Simulation summary

Task: estimate the r²SCAN result for rhombohedral Al3LiCs2F12 (space group R-3m, No. 166).
Answer: n(Cs 5p) per atom summed over filled states 5.9, occupied Cs 5p band center relative to the valence band maximum -4.22 eV, n(Al 3p) per atom summed over filled states 0.5, occupied Al 3p band center relative to the valence band maximum -3.63 eV, n(F 2p) per atom summed over filled states 5.7 and occupied F 2p band center relative to the valence band maximum -1.78 eV

Q: What does r²SCAN+U give for orthorhombic IrNiCsF6 (space group Imma, No. 74)?
A: The n(F 2p) per atom summed over filled states is 5.6 and the occupied F 2p band center relative to the valence band maximum is -5.11 eV.

Q: What does r²SCAN give for tetragonal Pt3CoLa2Si4 (space group P-4m2, No. 115)?
A: The n(La 5d) per atom summed over filled states is 2.3, the normalized first moment of the occupied La 5d projected density of states about E_F is -2.92 eV, the n(La 4f) per atom summed over filled states is 0.2, the normalized first moment of the occupied La 4f projected density of states about E_F is -2.17 eV, the n(Co 3d) per atom summed over filled states is 7.8 and the normalized first moment of the occupied Co 3d projected density of states about E_F is -2.08 eV.

Task: estimate the r²SCAN+rVV10 result for orthorhombic LaSe2S (space group Cmcm, No. 63).
Answer: n(La 5d) per atom summed over filled states 1.9, n(La 4f) per atom summed over filled states 0.2, normalized first moment of the occupied La 4f projected density of states about E_F -1.94 eV, n(Se 4p) per atom summed over filled states 4.1, normalized first moment of the occupied Se 4p projected density of states about E_F -2.90 eV and n(S 3p) per atom summed over filled states 4.7

Task: estimate the r²SCAN result for tetragonal Fe4MnTi3 (space group P4/mmm, No. 123).
Answer: n(Ti 3d) per atom summed over filled states 2.9, normalized first moment of the occupied Ti 3d projected density of states about E_F -1.89 eV, n(Mn 3d) per atom summed over filled states 5.8, normalized first moment of the occupied Mn 3d projected density of states about E_F -2.13 eV, n(Fe 3d) per atom summed over filled states 6.8 and normalized first moment of the occupied Fe 3d projected density of states about E_F -2.23 eV

Q: What does r²SCAN give for monoclinic Co2YLa3 (space group C2/m, No. 12)?
A: The n(Co 3d) per atom summed over filled states is 8.0 and the normalized first moment of the occupied Co 3d projected density of states about E_F is -1.57 eV.

Task: estimate the r²SCAN+rVV10 result for monoclinic Sn2MnBiTe5 (space group P21, No. 4).
Answer: n(Bi 6s) per atom summed over filled states 1.9, occupied Bi 6s band center relative to the valence band maximum -11.09 eV, n(Bi 6p) per atom summed over filled states 2.6, n(Mn 3d) per atom summed over filled states 5.5, occupied Mn 3d band center relative to the valence band maximum -3.23 eV and n(Sn 5s) per atom summed over filled states 1.9

Q: What does r²SCAN give for monoclinic InPd2Si (space group P21/c, No. 14)?
A: The n(Pd 4d) per atom summed over filled states is 9.3, the normalized first moment of the occupied Pd 4d projected density of states about E_F is -3.80 eV, the n(In 5s) per atom summed over filled states is 1.2, the normalized first moment of the occupied In 5s projected density of states about E_F is -5.63 eV, the n(In 5p) per atom summed over filled states is 1.9 and the normalized first moment of the occupied In 5p projected density of states about E_F is -3.40 eV.